Calculated properties

We ran SCAN on CsCl-type PdBe and found that its unit cell volume is 21.99 Å³ and its number of formula units Z is 1. We ran PW91 on rock-salt SnTe (space group Fm3̄m) and found that its unit cell volume (Z = 4) is 261.4 Å³. When Sn₂HfGeSb₄ (space group Cm) is calculated with PBE, the unit cell volume is 588.4 Å³ and the number of formula units Z is 2. We ran r2SCANh on LuAgO₂ (space group P6₃/mmc) and found that its unit cell volume (8 atoms) is 124.6 Å³ and its volume per atom is 15.58 Å³. When GaAlAsP (space group I212121) is calculated with r2SCAN+rVV10, the unit cell volume (16 atoms) is 342.1 Å³. We ran SevenNet-l3i5 (machine-learned potential) on LuCu₂O₄ (space group I4₁/a) and found that its unit cell volume (28 atoms) is 299.7 Å³. We ran PBEsol on La3TiSb5 (space group P63/mcm) and found that its unit cell volume (18 atoms) is 479.3 Å³. When Cr₂F₇ (space group Imma) is calculated with r2SCAN+U, the unit cell volume is 481.3 Å³ and the number of atoms in the cell is 36. When Sr₃MgGe₂ (space group Pn3̄m) is calculated with PBEsol, the unit cell volume is 398.0 Å³, the number of atoms in the cell is 12 and the volume per atom is 33.17 Å³. We ran AM05 on Zn₂Si (space group R3̄m) and found that its unit cell volume (hexagonal axes) is 283.8 Å³ and its number of formula units Z is 6. We ran PBE on TiS₂ (space group Pca2₁) and found that its unit cell volume (Z = 4) is 210.3 Å³ and its volume per atom is 17.53 Å³. When Ir3Rh (space group Pm-3m) is calculated with r²SCAN, the unit cell volume is 56.28 Å³ and the number of formula units Z is 1. When bcc Ca is calculated with WC, the unit cell volume is 80.86 Å³ and the number of atoms in the cell is 2. We ran PBE on TiMoNb3Ru5 (space group Pm) and found that its unit cell volume is 155.1 Å³, its number of atoms in the cell is 10 and its volume per atom is 15.51 Å³. We ran PBE on RbCuMnS₂ (space group I4̄m2) and found that its unit cell volume (10 atoms) is 221.4 Å³. When SrLaMnN₄ (space group P2₁/m) is calculated with r²SCAN, the unit cell volume (14 atoms) is 219.2 Å³. We ran LDA on Mg₃Sb₂ (space group C2/m) and found that its unit cell volume (Z = 2) is 248.9 Å³. When Sr2Mn3O8 (space group C2/m) is calculated with r2SCAN+U, the unit cell volume is 325.3 Å³ and the number of formula units Z is 2. When CsCe(CO₃)₂ (space group C2/c) is calculated with r2SCAN+rVV10, the unit cell volume is 607.6 Å³ and the number of atoms in the cell is 40. When In₃Se₄ (space group Fd3̄m) is calculated with HSE06, the unit cell volume is 1552 Å³ and the number of atoms in the cell is 56. We ran rVV10 on FeTa2S6 (space group C2/m) and found that its unit cell volume (Z = 2) is 353.0 Å³. When Co₅Ni (space group Cmmm) is calculated with r2SCAN+rVV10, the unit cell volume (12 atoms) is 127.8 Å³. When Ca₃Zn₆As₃BiP₂ (space group P31m) is calculated with PET-OMat-S (machine-learned potential), the unit cell volume (Z = 1) is 327.5 Å³. We ran MACE-MPA-0 (machine-learned potential) on MgAgZn₂ (space group Fm3̄m) and found that its unit cell volume is 265.4 Å³ and its number of atoms in the cell is 16.